Computed values

* ScAl2B2N5 (#44): r2SCAN cell volume V 181.7 Å³, number of atoms in the cell 20
* YMn9Fe3 (#12): r2SCAN cell volume V (26 atoms) 378.6 Å³, volume per atom 14.56 Å³
* Ba2CN2O (#166): MACE-MPA-0 (machine-learned potential) cell volume V (hexagonal axes, Z = 3) 374.9 Å³, volume per atom 20.83 Å³
* Cs2Hg6S7 (#102): MS2 cell volume V 837.6 Å³, number of formula units Z 2
* monoclinic HfO2 (#14): SevenNet-0 (machine-learned potential) cell volume V 139.6 Å³, number of atoms in the cell 12
* Mg3Pt2PdGa3 (#189): PBEsol cell volume V 149.0 Å³, number of formula units Z 1
* AlB2-type HfB2: PBE cell volume V (3 atoms) 29.97 Å³
* Ca7CoPb2O12 (#5): PBE+U cell volume V (44 atoms) 646.8 Å³
* Ba2P (Pnnm): r2SCAN cell volume V 278.7 Å³, number of formula units Z 2, volume per atom 46.45 Å³
* ZrNi2Si3 (#139): r2SCAN cell volume V 334.6 Å³, number of formula units Z 4
* CdCu3S2Se2 (P3m1): PBE cell volume V 170.4 Å³, number of formula units Z 1
* PdHg2Zn2 (#166): r2SCAN cell volume V (hexagonal axes, Z = 3) 259.0 Å³
* Cd2Hg2Zn3Te7 (R3m): PET-OMat-S (machine-learned potential) cell volume V (hexagonal axes) 1409 Å³, number of formula units Z 3, volume per atom 33.55 Å³
* ordered InP0.6Sb0.4 (#160): PET-OMAD-S (machine-learned potential) cell volume V (hexagonal axes) 865.1 Å³, number of atoms in the cell 30
* MnFeCoNi5 (Pmm2): PBEsol cell volume V (8 atoms) 85.59 Å³, volume per atom 10.70 Å³
* Te (#221): PBE+D3 cell volume V (1 atom) 32.57 Å³
* CaPtGeSi2 (#107): r2SCAN cell volume V (Z = 2) 183.5 Å³
* Pb4SSe2Te (#12): PET-OMAD-S (machine-learned potential) cell volume V 462.6 Å³, number of formula units Z 2
* In3AlP3Bi (R3m): r2SCAN cell volume V (hexagonal axes, 24 atoms) 648.6 Å³
* Fr2BaPbF6 (#146): PET-MAD-S 1.6 (machine-learned potential) cell volume V (hexagonal axes, 30 atoms) 727.1 Å³
* NaNbSe2 (P63/mmc): r2SCAN cell volume V (Z = 2) 163.4 Å³, volume per atom 20.43 Å³
* WMoS2Se2 (Cm): r2SCAN+D3(BJ) cell volume V 231.2 Å³, number of atoms in the cell 12
* TaNb2CN2 (#44): PBEsol cell volume V 128.7 Å³, number of atoms in the cell 12
* Y2Se3 (#166): r2SCAN+D3(BJ) cell volume V (hexagonal axes, Z = 3) 424.5 Å³